Calculated properties

C12H36GaI3O6S6 [R-3] was studied in r²SCAN+rVV10, where its field gradient Vzz (Ga) equals 0.52 ×10²¹ V/m², its field gradient's asymmetry (Ga) equals 0.00, its quadrupole coupling size (Ga) equals 2.16 MHz, its highest NQR line (Ga) equals 1.08 MHz, its field gradient Vzz (O) equals 17.1 ×10²¹ V/m² and its field gradient's asymmetry (O) equals 0.26.
Au4 Ca1 Ga2 Zn1 [R-3m] was studied in r2SCAN, where its field gradient Vzz (Ca) equals 0.25 ×10²¹ V/m², its field gradient's asymmetry (Ca) equals 0.00, its quadrupole coupling size (Ca) equals 0.249 MHz, its highest NQR line (Ca) equals 0.053 MHz, its field gradient Vzz (Zn) equals 2.51 ×10²¹ V/m² and its field gradient's asymmetry (Zn) equals 0.00.
Br6 Mn1 Sr2 [P21/c] was studied in r²SCAN+U+rVV10, where its field gradient Vzz (Sr) equals -2.99 ×10²¹ V/m², its field gradient's asymmetry (Sr) equals 0.25, its quadrupole coupling size (Sr) equals 22.1 MHz, its highest NQR line (Sr) equals 3.66 MHz, its field gradient Vzz (Mn) equals 1.83 ×10²¹ V/m² and its field gradient's asymmetry (Mn) equals 0.97.
Within r2SCAN, Ac1 F4 H1 [Cmcm] is found to have a field gradient Vzz (Ac) of 17.8 ×10²¹ V/m², a field gradient's asymmetry (Ac) of 0.74, a field gradient Vzz (H) of 1.45 ×10²¹ V/m², a field gradient's asymmetry (H) of 0.04, a quadrupole coupling size (H) of 0.100 MHz and a highest NQR line (H) of 0.076 MHz.
Within r2SCAN, Cu1 Pd8 [I4/mmm] is found to have a field gradient Vzz (Cu) of -0.75 ×10²¹ V/m², a field gradient's asymmetry (Cu) of 0.00, a quadrupole coupling size (Cu) of 4.01 MHz and a highest NQR line (Cu) of 2.00 MHz.
Within r2SCAN, WPd2 [Immm] is found to have a field gradient Vzz (W) of -5.52 ×10²¹ V/m², a field gradient's asymmetry (W) of 0.61, a field gradient Vzz (Pd) of -3.74 ×10²¹ V/m², a field gradient's asymmetry (Pd) of 0.35, a quadrupole coupling size (Pd) of 59.7 MHz and a highest NQR line (Pd) of 17.5 MHz.
Within r2SCAN, Sc1 Y2 Zn3 [P4/mmm] is found to have a field gradient Vzz (Y) of -1.73 ×10²¹ V/m², a field gradient's asymmetry (Y) of 0.00, a field gradient Vzz (Sc) of 0.92 ×10²¹ V/m², a field gradient's asymmetry (Sc) of 0.00, a quadrupole coupling size (Sc) of 4.92 MHz and a highest NQR line (Sc) of 1.05 MHz.
Within r2SCAN, Ag5 F6 K1 [C2/m] is found to have a field gradient Vzz (K) of 0.80 ×10²¹ V/m², a field gradient's asymmetry (K) of 0.91, a quadrupole coupling size (K) of 1.17 MHz and a highest NQR line (K) of 0.661 MHz.
Within r2SCAN, Al1 Au2 Pd5 [I4/mmm] is found to have a field gradient Vzz (Al) of -0.47 ×10²¹ V/m², a field gradient's asymmetry (Al) of 0.00, a quadrupole coupling size (Al) of 1.67 MHz and a highest NQR line (Al) of 0.501 MHz.
Li2ScNpTe4 [P2/m] was studied in r²SCAN+rVV10, where its field gradient Vzz (Sc) equals -0.54 ×10²¹ V/m², its field gradient's asymmetry (Sc) equals 0.24, its quadrupole coupling size (Sc) equals 2.87 MHz and its highest NQR line (Sc) equals 0.612 MHz.
C18H8N4O2 [C2/m] was studied in r²SCAN+rVV10, where its field gradient Vzz (O) equals -17.8 ×10²¹ V/m², its field gradient's asymmetry (O) equals 0.19, its quadrupole coupling size (O) equals 11.0 MHz, its highest NQR line (O) equals 3.29 MHz, its field gradient Vzz (N) equals -10.4 ×10²¹ V/m² and its field gradient's asymmetry (N) equals 0.47.
C17H11FN4O3S2 [P-1] was studied in r²SCAN+rVV10, where its field gradient Vzz (F) equals 27.2 ×10²¹ V/m² and its field gradient's asymmetry (F) equals 0.17.